compound & symmetry & theory & remark & result \\
\hline
hexagonal Fe3GaSn2 & P6/mmm & r²SCAN & - & energy above hull (E_hull) 86 meV/atom; cohesive energy 3.89 eV per atom; electronic density of states at the Fermi level N(EF) 0.31 per eV per atom; bare linear specific-heat coefficient γb 4.38 mJ/(mol K²); density 7.66 g/cc; SOC-corrected formation energy 0.003 eV per atom \\
tetragonal Mn2O2Se & I4/mmm & r²SCAN & - & energy above hull (E_hull) 116 meV/atom; cohesive energy 4.48 eV per atom; electronic density of states at the Fermi level N(EF) 0.23 per eV per atom; bare linear specific-heat coefficient γb 2.70 mJ/(mol K²); density 5.44 g/cc \\
Yb4Ni6Al23 & C2/m & r²SCAN & - & energy above hull (E_hull) 0.0 meV/atom; cohesive energy 4.10 eV per atom; electronic density of states at the Fermi level N(EF) 0.31 per eV per atom; bare linear specific-heat coefficient γb 23.8 mJ/(mol K²); density 5.22 g/cc; SOC-corrected formation energy -0.510 eV per atom \\
MnFeSi & Pnma & r²SCAN & - & energy above hull (E_hull) 0.0 meV/atom; cohesive energy 4.54 eV per atom; electronic density of states at the Fermi level N(EF) 0.29 per eV per atom; bare linear specific-heat coefficient γb 2.04 mJ/(mol K²); density 6.28 g/cc \\
tetragonal Hf8Co4CuRh3 & I4/mmm & PBEsol+DMFT & - & linear specific heat coefficient γ 43.84 mJ/(mol K²) \\
orthorhombic Ca3MgO4 & Cmmm & r²SCAN & - & heat capacity at 50 K and constant volume 12.8 J/(mol K); heat capacity at 100 K and constant volume 62.4 J/(mol K); heat capacity at 200 K and constant volume 134.4 J/(mol K); heat capacity at 298 K and constant volume 164.8 J/(mol K); heat capacity at 600 K and constant volume 189.6 J/(mol K); heat capacity at 1000 K and constant volume 196.0 J/(mol K) \\
amorphous In71Si29 oxide & - & r²SCAN+rVV10 & a learned potential made the glass & vibrational entropy at 300 K 2.42 k_B per atom; zero-point energy per atom 74.2 meV/atom \\
alpha-CrF4 & P42/mnm & r²SCAN+U+rVV10 & - & heat capacity at 50 K and constant volume 20.0 J/(mol K); heat capacity at 100 K and constant volume 47.0 J/(mol K); heat capacity at 200 K and constant volume 80.0 J/(mol K); heat capacity at 298 K and constant volume 97.5 J/(mol K); heat capacity at 600 K and constant volume 116.0 J/(mol K); heat capacity at 1000 K and constant volume 121.5 J/(mol K) \\